r²SCAN+rVV10 gives C22H34N2Ni2O20 (P-1) a magnetization M of 0.00 Bohr magnetons per atom.
PBEsol predicts that PdPtNi6 (P-6m2) (spins ferromagnetic) has a magnetization M of 0.58 Bohr magnetons per atom.
r²SCAN+U+rVV10 predicts that Cs<sub>2</sub>RbMn<sub>3</sub>Cl<sub>9</sub> (R-3m) has a magnetization M of 0.00 Bohr magnetons per atom.
r2SCAN predicts that Pd<sub>2</sub>MnGa (I4/mmm) has a magnetization M of 0.00 Bohr magnetons per atom.
r²SCAN+rVV10 gives K<sub>4</sub>Sr<sub>28</sub>Sn<sub>11</sub>Bi<sub>28</sub> (P-4) a magnetization M of 0.00 Bohr magnetons per atom.
r2SCAN predicts that CaNd<sub>3</sub>Sc<sub>4</sub>Te<sub>8</sub> (R3m) (remark: 4f moments left out) has a magnetization M of 0.00 Bohr magnetons per atom.
r2SCAN predicts that ZrFeIrGa (F-43m) has a magnetization M of 0.00 Bohr magnetons per atom.
r2SCAN gives Cu<sub>2</sub>(PO<sub>4</sub>)F (C2/c) a magnetization M of 0.00 Bohr magnetons per atom.
r2SCAN predicts that Sc6PdAl3 (P21/m) has a magnetization M of 0.14 Bohr magnetons per atom.
r2SCAN predicts that Rb<sub>3</sub>Pt<sub>2</sub>O<sub>6</sub> (R-3) has a magnetization M of 0.09 Bohr magnetons per atom.
r2SCAN predicts that Ti<sub>4</sub>NiSb<sub>2</sub> (I4/mcm) has a magnetization M of 0.00 Bohr magnetons per atom.
r²SCAN+U predicts that FeSO<sub>4</sub> (Pnma) has a magnetization M of 0.00 Bohr magnetons per atom.
r²SCAN+rVV10 gives Sr2MnScSe5 (Cmc21) a magnetization M of 0.44 Bohr magnetons per atom.
r2SCAN gives VHf<sub>2</sub>Se<sub>4</sub>S<sub>2</sub> (C2/m) a magnetization M of 0.12 Bohr magnetons per atom.
r2SCAN gives Hf<sub>2</sub>Mn<sub>3</sub>Al (P6<sub>3</sub>/mmc) a magnetization M of 0.00 Bohr magnetons per atom.
optB86b-vdW gives Mn<sub>2</sub>PtCu (F222) (remark: not the ground state) a magnetization M of 1.95 Bohr magnetons per atom.
r2SCAN predicts that Gd<sub>12</sub>Ta<sub>3</sub>SbO<sub>28</sub> (C2/m) (remark: the magnetic order is undecided) has a magnetization M of 0.64 Bohr magnetons per atom.
PBEsol predicts that MnP-type NiSi (Pnma) has a magnetization M of 0.00 Bohr magnetons per atom.
r2SCAN predicts that TaNb2B4 (Immm) has a magnetization M of 0.00 Bohr magnetons per atom.
PBEsol gives CuPbF<sub>6</sub> (P-31c) a magnetization M of 0.12 Bohr magnetons per atom.
r²SCAN+rVV10 predicts that the (001) surface plane of FeCo<sub>4</sub>Ni<sub>4</sub> (I4/mmm) (thickness t = 6.9 Å) has a magnetization M of 1.50 Bohr magnetons per atom.
r2SCAN predicts that Sc<sub>5</sub>Pd<sub>4</sub>Si<sub>6</sub> (Immm) has a magnetization M of 0.00 Bohr magnetons per atom.
r²SCAN+U gives MgTi<sub>3</sub>O<sub>6</sub> (R-3) a magnetization M of 0.00 Bohr magnetons per atom.
r2SCAN gives BaCo<sub>2</sub>O<sub>6</sub> (P-31m) a magnetization M of 0.44 Bohr magnetons per atom.